When Ag2CaF6Mg (#14) is calculated with r2SCAN+rVV10, the shear modulus is 26 GPa and the Young's modulus is 71 GPa.
When Magnéli phase tetravanadium heptoxide is calculated with r²SCAN, the shear modulus is 88 GPa and the Young's modulus is 233 GPa.
When L10 HgPt is calculated with r²SCAN, the shear modulus is 36.5 GPa, the Young's modulus is 102 GPa, the Poisson ratio is 0.40, the density is 18.7 g/cm³, the hydrostatic bulk modulus is 164 GPa and the universal anisotropy index is 0.37.
We ran r²SCAN on AsFMgSr (#129) and found that its shear modulus is 31.9 GPa, its Young's modulus is 79.6 GPa, its Poisson ratio is 0.25, its density is 4.11 g/cm³, its hydrostatic bulk modulus is 52.1 GPa and its universal anisotropy index is 0.37.
We ran r²SCAN on Nb2V4Mo3 (C2/m) and found that its shear modulus is 48.6 GPa, its Young's modulus is 135 GPa, its Poisson ratio is 0.39, its density is 8.27 g/cm³, its hydrostatic bulk modulus is 196 GPa and its universal anisotropy index is 1.6.
We ran r²SCAN on NaO6SrTaW (#99) and found that its shear modulus is 98 GPa and its Young's modulus is 254 GPa.
We ran r²SCAN on GaRh2V (#139) and found that its shear modulus is 89.6 GPa, its Young's modulus is 238 GPa, its Poisson ratio is 0.33, its density is 9.99 g/cm³, its hydrostatic bulk modulus is 228 GPa and its universal anisotropy index is 0.76.
We ran r²SCAN on LaNO5Ta2 (#4) and found that its shear modulus is 90.7 GPa, its Young's modulus is 233 GPa, its Poisson ratio is 0.28, its density is 8.37 g/cm³, its hydrostatic bulk modulus is 176 GPa and its universal anisotropy index is 0.35.
When EuFe6O34P8Rb7 (#2) is calculated with r2SCAN+U, the shear modulus is 24.2 GPa, the Young's modulus is 62.6 GPa, the Poisson ratio is 0.29, the density is 3.76 g/cm³, the hydrostatic bulk modulus is 50.0 GPa and the universal anisotropy index is 1.2.
We ran r2SCAN+rVV10 on Ga2Se2SrTe2 (#66) and found that its shear modulus is 18.7 GPa, its Young's modulus is 46.8 GPa, its Poisson ratio is 0.25, its density is 5.07 g/cm³, its hydrostatic bulk modulus is 31.0 GPa and its universal anisotropy index is 0.87.
When CrPdPtRh (#99) is calculated with r²SCAN, the shear modulus is 103 GPa, the Young's modulus is 266 GPa, the Poisson ratio is 0.29, the density is 13.3 g/cm³, the hydrostatic bulk modulus is 212 GPa and the universal anisotropy index is 0.54.
We ran r²SCAN on Ca2HNNiPd (#47) and found that its shear modulus is 42 GPa and its Young's modulus is 108 GPa.